First-principles data

We ran r2SCAN+rVV10 on La6Bi3AsTe2 (C2/m) and found that its energy above the convex hull is 25 meV atom⁻¹, its cohesive energy per atom is 5.01 eV/atom, its total density of states (TDOS) at E_F is 0.38 per eV per atom, its unrenormalised electronic heat capacity coefficient is 10.8 mJ/(mol K²), its mass density is 7.23 g cm⁻³ and its formation enthalpy with spin-orbit coupling is -1.579 eV/atom. When hexagonal Zr4ZnAlC2 (P-6m2) is calculated with r2SCAN meta-GGA, the energy above the convex hull is 92 meV atom⁻¹, the cohesive energy per atom is 6.04 eV/atom, the total density of states (TDOS) at E_F is 0.65 per eV per atom, the unrenormalised electronic heat capacity coefficient is 12.16 mJ/(mol K²) and the mass density is 5.79 g cm⁻³. When a-Ge14As26S60 (at.%) is calculated with r2SCAN+rVV10 (remark: a learned potential made the glass), the phonon contribution to the entropy at 300 K is 3.93 k_B per atom and the ZPE is 39.3 meV atom⁻¹. We ran r2SCAN meta-GGA on cubic copper selenophosphate (Cu3PSe4) (P-43m) and found that its energy above the convex hull is 35 meV atom⁻¹, its cohesive energy per atom is 3.32 eV/atom, its total density of states (TDOS) at E_F is 0.25 per eV per atom, its unrenormalised electronic heat capacity coefficient is 4.80 mJ/(mol K²) and its mass density is 5.44 g cm⁻³. When cubic V2MnCo3Si2 (Pn-3m) (double counting: fixed, bands: pbesol, kelvin: 600) is calculated with PBEsol+DMFT at 600 K with a fixed double counting, the minimum of the magnetic-ion character at the VBM and at the CBM (DMFT, 0 if gapless or if the gap is set by a wide band) is 0.00 % and the electronic heat capacity coefficient by DMFT is 48 mJ/(mol K²). We ran PBEsol+DMFT on MoGeO2 (R-3m) (-3% uniaxial strain along [11-20]) and found that its Sommerfeld parameter γ is 3.352 mJ/(mol K²). We ran PBEsol+DMFT on trigonal Co4PdPtNi6 (P3m1) (1 + 1 superlattice) and found that its Sommerfeld parameter γ is 233.2 mJ/(mol K²). We ran PBEsol+DMFT on tetragonal RuAgO4 (I4_1/a) and found that its Sommerfeld parameter γ is 7.638 mJ/(mol K²). We ran a learned potential, harmonic, at constant volume, on a structure that the potential relaxed and DFT didn't on KH2S3 (P1) and found that its harmonic vibrational heat capacity at T = 298 K using a machine-learning force field (MLFF) is 113.4 J/(mol K). We ran r2SCAN meta-GGA on orthorhombic TbPtAl (Pnma) (remark: 4f levels left out) and found that its energy above the convex hull is 0.0 meV atom⁻¹, its total density of states (TDOS) at E_F is 0.47 per eV per atom, its unrenormalised electronic heat capacity coefficient is 3.30 mJ/(mol K²), its mass density is 10.73 g cm⁻³ and its formation enthalpy with spin-orbit coupling is -1.238 eV/atom. When CoNi14Pt (Amm2) is calculated with r2SCAN meta-GGA, the energy above the convex hull is 29 meV atom⁻¹, the cohesive energy per atom is 4.72 eV/atom, the total density of states (TDOS) at E_F is 1.11 per eV per atom, the unrenormalised electronic heat capacity coefficient is 41.9 mJ/(mol K²), the mass density is 10.21 g cm⁻³ and the formation enthalpy with spin-orbit coupling is 0.003 eV/atom. When the NiSb crystal is calculated with r2SCAN meta-GGA, the volume change vs. the unreacted elements is -18.7 %, the formation energy (E_form) is -49.2 kJ/mol and the energy relative to competing phases is -17.4 kJ/mol. When hexagonal V2IrC (P6_3/mmc) is calculated with r2SCAN+DMFT at 600 K with a fixed double counting, the minimum of the magnetic-ion character at the VBM and at the CBM (DMFT, 0 if gapless or if the gap is set by a wide band) is 0.00 % and the electronic heat capacity coefficient by DMFT is 6.68 mJ/(mol K²). We ran PBEsol+DMFT on trigonal Ti3SbO2 (P-3m1) (at 9 GPa) and found that its Sommerfeld parameter γ is 17.352 mJ/(mol K²). We ran r2SCAN meta-GGA on orthorhombic Y3AgN (Imma) and found that its energy above the convex hull is 0.0 meV atom⁻¹, its cohesive energy per atom is 4.92 eV/atom, its total density of states (TDOS) at E_F is 0.76 per eV per atom, its unrenormalised electronic heat capacity coefficient is 8.95 mJ/(mol K²) and its mass density is 5.96 g cm⁻³. We ran r2SCAN meta-GGA on Ni3Sn2 with gold occupying 5 out of 12 nickel sites and zinc occupying 4 out of 8 tin sites (remark: it fails the test of stability) and found that its volume change vs. the unreacted elements is -3.69 %, its formation energy (E_form) is -0.173 eV/atom and its energy relative to competing phases is 0.059 eV/atom. We ran PBEsol+DMFT on hexagonal YNi3Si2 (P6/mmm) and found that its Sommerfeld parameter γ is 11.046 mJ/(mol K²). When cubic LaRhSi (P2_13) is calculated with r2SCAN meta-GGA, the energy above the convex hull is 0.0 meV atom⁻¹, the cohesive energy per atom is 5.73 eV/atom, the total density of states (TDOS) at E_F is 0.31 per eV per atom, the unrenormalised electronic heat capacity coefficient is 2.16 mJ/(mol K²) and the mass density is 6.86 g cm⁻³. When La2Rh3Ni (R-3m) is calculated with PBEsol+DMFT, the Sommerfeld parameter γ is 9.936 mJ/(mol K²). We ran PBEsol+DMFT on hexagonal Rh3Co (P6_3/mmc) and found that its Sommerfeld parameter γ is 31.188 mJ/(mol K²). We ran r2SCAN meta-GGA on triclinic Co3Al2Si3 (P-1) and found that its energy above the convex hull is 113 meV atom⁻¹, its cohesive energy per atom is 4.77 eV/atom, its total density of states (TDOS) at E_F is 0.28 per eV per atom, its unrenormalised electronic heat capacity coefficient is 5.28 mJ/(mol K²) and its mass density is 5.43 g cm⁻³. When LaSnTaO6 (P21/c) is calculated with PET-MAD, harmonic, at constant volume, on a structure that the potential relaxed and DFT didn't, the harmonic vibrational heat capacity at T = 298 K using a machine-learning force field (MLFF) is 175.5 J/(mol K). When trigonal VSn2Se6 (P-31m) is calculated with PBEsol+DMFT, the Sommerfeld parameter γ is 12.537 mJ/(mol K²). When GdFeO3-type BiRhO3 is calculated with r2SCAN meta-GGA, the constant-volume heat capacity at 50 K is 22.0 J/(mol K), the constant-volume heat capacity at 100 K is 48.5 J/(mol K), the constant-volume heat capacity at 200 K is 84.0 J/(mol K), the constant-volume heat capacity at 298 K is 101.5 J/(mol K), the constant-volume heat capacity at 600 K is 118.0 J/(mol K) and the constant-volume heat capacity at 1000 K is 122.0 J/(mol K).